First-principles data

| compound | space group | system | method | remark | result |
|---|---|---|---|---|---|
| wurtzite-stannite Cu2ZnGeS4 | Pmn21, No. 31 | lithium replacing zinc (Li_Zn), under the most favorable growth conditions for the defect | r²SCAN with HSE06 band edges | - | defect formation energy of the 0 charge state for EF at the valence band edge 0.80 eV; defect formation energy of the -1 charge state for EF at the valence band edge 0.89 eV |
| Ba2MgSeO6 | Fm-3m, No. 225 | (110) facet, 11.2-Å-thick slab | LDA | doubtful: it includes the strain energy of another functional's geometry | surface formation energy 1.3 J/m^2 |
| CsAuMgTe2 | Cmme, No. 67 | - | GGA-PBEsol | - | V/N 34 Å³ per atom |
| CaV2O6·4H2O | P-1 | - | r²SCAN | - | m*_DOS (electrons) 14 m0; CB effective density of states at room temperature 1.3e+21 per cm³; splitting between the lowest and second-lowest conduction bands 0.00 eV; hole mass 3.8 m0; hole DOS effective mass 6.9 m0; effective DOS Nv (T = 300 K) 4.6e+20 per cm³ |
| P63/mmc Zn(0001) grown on F-43m ZnS(100) | - | - | r²SCAN+rVV10 | this method failed a lab check: work of separation | work of separation per unit area 0.681 J/m^2 |
| La2ScPt4Al3 | P-4m2 | - | r²SCAN | - | shortest Pt–Al bond length 2.52 Å; shortest Sc–Pt bond length 2.67 Å; shortest La–Pt bond length 3.32 Å |
| Li3FeRhO5 | P-1, No. 2 | - | HSE | - | calculated band-gap energy 1.8 eV |
| K2InPuF8 | I-4m2, No. 119 | - | r²SCAN shifted to the HSE06 gap | - | direct absorption onset at α = 1 μm⁻¹ 2.95 eV; calculated blueshift of the absorption onset from the bandgap 0.04 eV; direct absorption onset at α = 10 μm⁻¹ 6.41 eV; direct absorption coefficient at 589 nm 0.00 per μm; ideal PCE at 0.5 μm absorber thickness (direct transitions only) 2.0 % |
| CaRuIrP2 | P3221, No. 154 | 99Ru Mössbauer spectrum | r²SCAN | - | δ(Ru) relative to metallic Ru -0.40 mm/s; Ru Mössbauer quadrupole coupling constant e²qQ 0.63 mm/s; ruthenium electric field gradient (Vzz) 8.13 ×10²¹ V/m²; electric field gradient asymmetry η at the ruthenium nucleus 0.18 |
| HgZnNiF6 | P-31c, No. 163 | - | r²SCAN+U | - | ⟨q_Bader⟩(Hg) 1.39 e; ⟨q_Bader⟩(Zn) 1.52 e; ⟨q_Bader⟩(Ni) 1.49 e; ⟨q_Bader⟩(F) -0.73 e |
| TlSbF6 | R-3m | electrons | HSE06 with spin–orbit coupling | - | Seebeck coefficient at 600 K and a carrier concentration of 1e+18 cm⁻³ -665 uV/K; Seebeck coefficient at 600 K and a carrier concentration of 1e+19 cm⁻³ -467 uV/K; Seebeck coefficient at 600 K and a carrier concentration of 1e+20 cm⁻³ -272 uV/K; Seebeck coefficient at 600 K and a carrier concentration of 1e+21 cm⁻³ -107 uV/K |
| R-3 BaSnF6(01-12) on P63/mmc BaAgP(10-12) | - | - | r²SCAN+rVV10 with HSE06 band edges | - | valence band discontinuity ΔEv (positive if higher in the film) -7.31 eV; conduction band discontinuity ΔEc (positive if higher in the film) -0.29 eV |